{"compound": "BiMg2O4", "space_group": "C2/m", "method": "DFT (r2SCAN)", "unit cell volume (Z = 4) [Å³]": 360.4}
{"compound": "Al₄GaCu₇", "space_group": "P1̄", "method": "DFT (r2SCAN)", "volume of the conventional unit cell (12 atoms) [Å³]": 152.5}
{"compound": "BaPbNCl", "space_group": "Pmm2", "method": "DFT (r2SCAN)", "volume of the conventional unit cell [Å³]": 109.3, "number of formula units Z": 1}
{"compound": "Ir₅Nb₂Ta₂", "space_group": "Immm", "method": "hybrid DFT (HSE06)", "unit cell volume [Å³]": 282.1, "number of formula units Z": 2}
{"compound": "CoSe", "space_group": "P6₃/mmc", "method": "r²SCAN+rVV10", "unit-cell volume (4 atoms) [Å³]": 57.07}
{"compound": "Pb2TeSe", "space_group": "P4/mmm", "method": "PET-MAD-S 1.6 (machine-learned potential)", "unit cell volume [Å³]": 130.0, "number of atoms in the cell": 4}
{"compound": "GaInS₂Se", "space_group": "Cm", "method": "PET-OMat-S+D3(BJ) (machine-learned potential)", "cell volume V [Å³]": 244.1, "number of atoms in the cell": 10}
{"compound": "Al₂Ga₃P₃Sb₂", "space_group": "Imm2", "method": "DFT (r2SCAN)", "unit-cell volume [Å³]": 471.8, "number of formula units Z": 2}
{"compound": "MoNbMnO₆", "space_group": "P4₂nm", "method": "r²SCAN+U", "unit-cell volume (18 atoms) [Å³]": 208.3}
{"compound": "PbSnSi₆", "space_group": "R3m", "method": "DFT (LDA)", "unit-cell volume (hexagonal axes, Z = 3) [Å³]": 560.7}
{"compound": "CoTa₂B₂", "space_group": "Immm", "method": "DFT (r2SCAN)", "unit cell volume [Å³]": 109.4, "number of atoms in the cell": 10}
{"compound": "NbHfSi₂O₈", "space_group": "I4̄", "method": "SevenNet-0 (machine-learned potential)", "unit cell volume (24 atoms) [Å³]": 236.4}
{"compound": "Bi₄Pd₃Ce₃", "space_group": "I4̄3d", "method": "optB88-vdW", "volume of the conventional unit cell (Z = 4) [Å³]": 1018, "volume per atom [Å³]": 25.45}
{"compound": "Co₂Si₂Ge", "space_group": "P3̄m1", "method": "SevenNet-0 (machine-learned potential)", "cell volume V (5 atoms) [Å³]": 64.00, "volume per atom [Å³]": 12.80}
{"compound": "paraelectric TaLiO₃", "method": "revPBE", "volume of the conventional unit cell (hexagonal axes) [Å³]": 333.7, "number of formula units Z": 6, "volume per atom [Å³]": 11.12}
{"compound": "Sn₂Si₃Ge₂C", "space_group": "Pm", "method": "DFT (r2SCAN)", "unit cell volume [Å³]": 169.6, "number of formula units Z": 1}